crystal	space group	theory	result
8H-ZnS	-	MACE-MPA-0 (machine-learned potential)	volume of the unit cell 323.5 Å³; number of formula units Z 8; volume per atom 20.22 Å³
Fe-Co-Pt compound Fe5Co3Pt2	R-3m	GGA-PBE	volume of the unit cell (hexagonal axes) 382.4 Å³; number of atoms in the cell 30
Ti-Ni-Pt compound TiNi3Pt	Cm	SevenNet-l3i5 (machine-learned potential)	volume of the unit cell (Z = 2) 126.0 Å³
CuAl	P3m1	GGA-PBEsol	volume of the unit cell (Z = 2) 54.05 Å³; volume per atom 13.51 Å³
Zr-Nb-Fe compound ZrNb2Fe5	R-3m	r²SCAN	volume of the unit cell (hexagonal axes, 72 atoms) 1042 Å³
WTiCN	Amm2	r²SCAN	volume of the unit cell (16 atoms) 162.9 Å³; volume per atom 10.18 Å³
V-Ru-Zn compound VRu2Zn	P4/mmm	r²SCAN	volume of the unit cell 53.19 Å³; number of atoms in the cell 4
Fe5PtPd4	Cmmm	EAM (force field)	volume of the unit cell (Z = 2) 264.4 Å³; volume per atom 13.22 Å³